Calculations on Al2Te2ClI in P1 with MACE-MPA-0+D3(BJ) (machine-learned potential) yield a volume of 33.3 Å3/atom.
Calculations on LiBaCuF6 in P312 with r2SCAN meta-GGA yield a ΔE to next VB (same spin) of 0.00 eV.
Calculations on Im-3m W(111)/Fm-3m Cu(111) with r²SCAN+rVV10 yield an interface separation energy of 3.80 J/m^2, a minimum atom–atom distance between film and substrate of 2.39 Å and a Φ(film) − Φ(substrate) of -0.646 eV.
Calculations on Ag2InSn in Amm2 with r2SCAN meta-GGA yield a compression modulus of 66 GPa.
With r²SCAN+rVV10, we obtain for Tl2PaSb2Se6 in C2/m an n-type DOS effective mass of 1.7 m0, a NC (300 K) of 5.4e+19 cm⁻³, an energy separation to the next conduction band of the same spin of 0.00 eV, a hole density-of-states effective mass of 20 m0, an effective density of states in the valence band at 300 K of 2.3e+21 cm⁻³ and a ΔE to next VB (same spin) of 1.10 eV.
With r2SCAN meta-GGA, we obtain for aluminate sodalite Ca4Al6O12Te a largest electro-optic n³r normalised to the permittivity along the field of 0.13 pm/V and a refractive index of 1.697.
With r2SCAN meta-GGA, we obtain for CsTl2In3F12 in R-3m a convex hull distance ΔE_hull of 19 meV per atom, an E_coh of 3.92 eV per atom, a density of 5.24 g/cm^3 and a heat of formation with spin-orbit effects included of -2.643 eV per atom.
With r²SCAN+rVV10, we obtain for Sb2Se3 (antimony triselenide) in R-3c an E(VB) − E(VB−1) of 0.47 eV.
With r2SCAN meta-GGA, we obtain for Mo3S3I in R-3 a calculated SOC-corrected band gap of 0.00 eV. Experiment gives it a band gap of 0 eV (a metal, no gap).
With r2SCAN meta-GGA, we obtain for Pt3Cd in Cmmm a square root of the a-axis mean-square displacement of Pt at 298 K of 0.073 Å, an rms displacement of Pt along the b axis at 298 K of 0.072 Å, an rms displacement of Pt along c at 298 K of 0.073 Å, a square root of the a-axis mean-square displacement of Cd at 298 K of 0.078 Å, an rms displacement of Cd along the b axis at 298 K of 0.075 Å and an rms displacement of Cd along c at 298 K of 0.070 Å.
Calculations on Zn3HgSe2STe in Pm with Stillinger-Weber (force field) yield a G_Hill of 29.58 GPa, a Hill-averaged Young's modulus of 78.10 GPa, a highest Γ-point phonon frequency of the simulation cell of 408.0 cm-1, a mixing energy relative to Hg4Se2STe and Zn4Se2STe in the Pm structure of 15.82 meV per atom, a VRH Poisson's ratio of 0.320 and an aggregate compressional wave velocity VP of 4.315 km/s.
With Stillinger-Weber (force field), we obtain for Hg2Zn3S2Te3 in R3m an elastic stiffness constant C44 of 20.89 GPa, a VRH Poisson's ratio of 0.344, an aggregate compressional wave velocity VP of 3.852 km/s, a speed of sound (shear waves, polycrystal) of 1.879 km/s and a Debye temperature from elastic constants of 210.3 K.
With r2SCAN meta-GGA, we obtain for ordered Ba0.0625Sr0.75Ca0.1875 in P4/mmm a volume of 54.9 Å3/atom.
Calculations on Pm incorporated on the Mg sublattice in triclinic magnesium pyroborate (site multiplicity 2, Wyckoff letter i, coordinates 0.23, 0.21, 0.35) with r²SCAN with HSE06 band edges yield a spectral width of the emission at T = 300 K (h⁺ capture, initial q = 0) of 1.00 eV.
Calculations on MgNiO2 in R-3m with r²SCAN+U yield a calculated minimum direct band gap of 4.06 eV.
Calculations on Pnnm RuSb2(101)/I4/mcm BaTe2(112) with r²SCAN+rVV10 yield an interface separation energy of 1.06 J/m^2, a minimum atom–atom distance between film and substrate of 2.65 Å and an interfacial dipole energy of 0.95 eV.
Calculations on Li2CdGeO4 in Pmn21 (600 K) with r2SCAN meta-GGA yield a cubic-to-harmonic force ratio in percent at classical thermal displacements of 26, a Γ_4ph as a percentage of Γ_total for heat-carrying phonons of 12 and a coherence contribution to lattice thermal conductivity in percent of 13.
With r2SCAN meta-GGA, we obtain for Fe3Ga4Ge3 in Im-3m a volume of 15.3 Å3/atom.
With HSE06 hybrid DFT, we obtain for Co substituting for Al in Pt3Al in P4/mbm (1 in 8) a near-Fermi-level density of states (DOS, window half-width ≈ 0.4 eV) of 0.433 states/eV per atom, a spin polarisation in the vicinity of the Fermi level of -0.53 % and a largest single-site spin moment (m_max) of 2.589 Bohr magnetons.
With r²SCAN+U, we obtain for CaCrF4 in I4/mcm a Curie point temperature of 9.9 K, a MFA critical temperature Tc of 17 K, a Curie–Weiss temperature of 17 K, a width of the magnon spectrum of 4.5 meV, a stiffness constant D in the magnon dispersion E = Dq² of 3.8 meV Å² and an exchange stiffness of 0.08 pJ/m.
With r2SCAN meta-GGA, we obtain for SrZnGa2Al in I-4m2 an ε″ (interband, 3 eV) of 21 and an ε″ (interband, 5 eV) of 5.5.
Calculations on KTlBr4 in Pnna with r²SCAN+rVV10 yield an elastic stiffness constant C44 of 5.2 GPa, an elastic stiffness constant C55 of 3.4 GPa and an elastic stiffness constant C66 of 8.0 GPa.
With r²SCAN+U, we obtain for TiVO4 in I41md a volume of 10.1 Å3/atom.
With r²SCAN + SOC, we obtain for La2Cr2C3 in C2/m an orbital moment μL of Cr for spins parallel to [0.58 0 1] of -0.010 Bohr magnetons and a m_orb(Cr) for M ∥ b of -0.013 Bohr magnetons.